Calculated properties

monoclinic Y₂Co₁₅Ni₂ (C2/m, monoclinic)
functional: r2SCAN
ρ: 8.20 g/cm³
energy relative to competing phases: 20 meV per atom
E_coh: 4.73 eV per atom
N(EF): 0.87 per eV per atom

tetragonal SrRu₂Si₂ (I4/mmm, tetragonal)
functional: r2SCAN
ρ: 6.26 g/cm³
E_coh: 5.48 eV per atom
N(EF): 0.359 per eV per atom

orthorhombic Na₃Ca₂TaO₆ (Fddd, orthorhombic)
functional: r2SCAN
ρ: 4.65 g/cm³
energy relative to competing phases: -17 meV per atom
E_coh: 5.47 eV per atom

monoclinic Rb₂TiTaTe₆ (P2/c, monoclinic)
functional: r2SCAN+rVV10
ρ: 5.78 g/cm³
E_coh: 3.78 eV per atom
N(EF): 0.52 per eV per atom

monoclinic Li₂Cu₂CoO₅ (C2/m, monoclinic)
functional: PBEsol
ρ: 5.33 g/cm³
N(EF): 0.34 per eV per atom

V2O3F3 (Pm)
functional: r2SCAN+U+rVV10
ρ: 3.66 g/cm³
energy relative to competing phases: 118 meV per atom

orthorhombic URhB₄ (Pbam, orthorhombic)
functional: r2SCAN
ρ: 10.31 g/cm³
energy relative to competing phases: 15 meV per atom
E_coh: 6.49 eV per atom
N(EF): 0.39 per eV per atom

hexagonal ScCuBe₄ (P6₂22, hexagonal)
functional: r2SCAN
ρ: 3.63 g/cm³
energy relative to competing phases: 6 meV per atom
E_coh: 4.07 eV per atom
N(EF): 0.31 per eV per atom

hexagonal Lu₅Ir₃ (P6₃/mcm, hexagonal)
functional: r2SCAN+rVV10
ρ: 14.18 g/cm³
energy relative to competing phases: 36 meV per atom
E_coh: 6.59 eV per atom
N(EF): 0.46 per eV per atom

LiBaMnO3 (Cmcm)
functional: r2SCAN+U
ρ: 5.36 g/cm³

rhombohedral Sr₃CuZnP₃ (R3, rhombohedral)
functional: r2SCAN+rVV10
ρ: 4.25 g/cm³
E_coh: 3.79 eV per atom

trigonal In₃Bi₂ (P3̄m1, trigonal)
functional: r2SCAN+rVV10
ρ: 8.04 g/cm³
E_coh: 2.55 eV per atom
N(EF): 0.398 per eV per atom

CsMnSbAs (I4/mmm)
functional: r2SCAN
ρ: 4.94 g/cm³
E_coh: 2.84 eV per atom

rock-salt LaO (Fm-3m)
functional: r2SCAN
ρ: 7.54 g/cm³
energy relative to competing phases: 13 meV per atom
E_coh: 6.44 eV per atom
N(EF): 0.52 per eV per atom

orthorhombic LiMnO₄ (Cmcm, orthorhombic)
functional: r2SCAN
ρ: 2.93 g/cm³
E_coh: 4.20 eV per atom

tetragonal CaGdAlO₄ (I4mm, tetragonal)
functional: PBE
ρ: 5.87 g/cm³
energy relative to competing phases: 28 meV per atom
E_coh: 6.23 eV per atom

monoclinic Ca₃MnO₄ (C2/m, monoclinic)
functional: r2SCAN+U
ρ: 3.81 g/cm³
energy relative to competing phases: 20 meV per atom

rhombohedral Tl₃TcO₅ (R3̄, rhombohedral)
functional: r2SCAN
ρ: 6.73 g/cm³
energy relative to competing phases: 87 meV per atom
E_coh: 4.08 eV per atom

rhombohedral Sm₂Zn₇As₇ (R3m, rhombohedral)
functional: r2SCAN
ρ: 6.07 g/cm³
energy relative to competing phases: 37 meV per atom
N(EF): 0.18 per eV per atom

KBaAl2Si2 (P-3m1)
functional: r2SCAN
ρ: 2.83 g/cm³
energy relative to competing phases: 31 meV per atom
E_coh: 3.51 eV per atom
N(EF): 0.29 per eV per atom

TeO2 (P3121)
functional: r2SCAN+rVV10
ρ: 5.81 g/cm³
energy relative to competing phases: 8 meV per atom
E_coh: 3.85 eV per atom
expt.: TeO2 (P41212): cohesive energy 241.8 kcal/mol; TeO2 (phase not stated): density 5.91 g/cm³ (one of two forms listed, form not named)

rhombohedral ordered PaSb₀.₅P₀.₅ (R3̄m, rhombohedral)
functional: r2SCAN
ρ: 10.05 g/cm³
E_coh: 5.69 eV per atom
N(EF): 1.431 per eV per atom

orthorhombic RbCr₂F₆ (P2₁2₁2₁, orthorhombic)
functional: r2SCAN+U
ρ: 3.27 g/cm³
energy relative to competing phases: 55 meV per atom

rhombohedral Tl₂CoFeO₆ (R3, rhombohedral)
functional: r2SCAN+U
ρ: 9.28 g/cm³
energy relative to competing phases: 62 meV per atom